Formula  Symmetry  Case  Method  Remark  Absolute Seebeck coefficient S(T = 900 K) at doping level N = 1e+20 cm⁻³ [μV/K]
MoNiP2  P63/mmc  n-type carriers  r2SCAN with spin–orbit coupling  The undoped crystal's own electrons and holes change the coefficient by 10 μV/K or more up to 10²¹ per cm³ at 300 K, up to 10²¹ at 600 K and up to 10²¹ at 900 K, and the second set's often at heavier doping and lower temperature too. Those values hang on the overlap, and on giving electrons and holes the same relaxation time. r2SCAN can close a real gap. HSE06 gives these bands no gap  -5